Simulation summary

## Cd2Zn2S3Te (No. 160)
LDA results
c44: 13.14 GPa
ν_H: 0.363
v_L (polycrystal): 4.167 km s⁻¹
polycrystalline transverse sound velocity: 1.930 km s⁻¹
θ_D from the mean sound velocity: 226.3 K

## Fe4Ni5 (I4/mmm)
MACE-MPA-0 (machine-learned potential) results
c44: 117.3 GPa
ν_H: 0.312
v_L (polycrystal): 5.840 km s⁻¹
polycrystalline transverse sound velocity: 3.052 km s⁻¹
θ_D from the mean sound velocity: 451.3 K

## MnNi3Al2 (No. 164)
SevenNet-l3i5 (machine-learned potential) results
c44: 36.81 GPa
ν_H: 0.394
v_L (polycrystal): 5.748 km s⁻¹
polycrystalline transverse sound velocity: 2.405 km s⁻¹
θ_D from the mean sound velocity: 353.0 K

## Y2Ru3Cu (No. 166)
MACE-MPA-0 (machine-learned potential) results
c44: 38.31 GPa
ν_H: 0.366
v_L (polycrystal): 4.837 km s⁻¹
polycrystalline transverse sound velocity: 2.221 km s⁻¹
θ_D from the mean sound velocity: 285.6 K

## RbKPb2Bi2 (No. 156)
PBEsol results
c44: 11.49 GPa
ν_H: 0.277
v_L (polycrystal): 2.198 km s⁻¹
polycrystalline transverse sound velocity: 1.222 km s⁻¹
θ_D from the mean sound velocity: 118.3 K

## CoPdNi2N (No. 123)
MACE-MPA-0 (machine-learned potential) results
c44: 81.49 GPa
ν_H: 0.328
v_L (polycrystal): 5.713 km s⁻¹
polycrystalline transverse sound velocity: 2.888 km s⁻¹
θ_D from the mean sound velocity: 436.6 K

## ScAgZnAl (F-43m), on the lattice of ScCuZnAl
HSE12 results
c44: 91.00 GPa
ν_H: 0.327
v_L (polycrystal): 5.760 km s⁻¹
polycrystalline transverse sound velocity: 2.922 km s⁻¹
θ_D from the mean sound velocity: 390.4 K

## LiYAl4 (No. 164)
PET-OMat-S (machine-learned potential) results
c44: 26.39 GPa
ν_H: 0.257
v_L (polycrystal): 6.241 km s⁻¹
polycrystalline transverse sound velocity: 3.570 km s⁻¹
θ_D from the mean sound velocity: 439.1 K

## Ag3VSe4 (No. 215)
PBEsol results
c44: 6.89 GPa
ν_H: 0.330
v_L (polycrystal): 2.744 km s⁻¹
polycrystalline transverse sound velocity: 1.383 km s⁻¹
θ_D from the mean sound velocity: 152.9 K

## TiAgZnIn (No. 99)
PET-OMAD-S (machine-learned potential) results
c44: 52.98 GPa
ν_H: 0.328
v_L (polycrystal): 4.317 km s⁻¹
polycrystalline transverse sound velocity: 2.183 km s⁻¹
θ_D from the mean sound velocity: 284.1 K

## NbMoC2 (No. 187)
MACE-MPA-0 (machine-learned potential) results
c44: 75.68 GPa
ν_H: 0.361
v_L (polycrystal): 8.039 km s⁻¹
polycrystalline transverse sound velocity: 3.748 km s⁻¹
θ_D from the mean sound velocity: 565.3 K

## Cd2Mn3SSe4 (No. 160)
MACE-MPA-0 (machine-learned potential) results
remark: not the ground state
c44: 11.49 GPa
ν_H: 0.359
v_L (polycrystal): 3.704 km s⁻¹
polycrystalline transverse sound velocity: 1.735 km s⁻¹
θ_D from the mean sound velocity: 193.4 K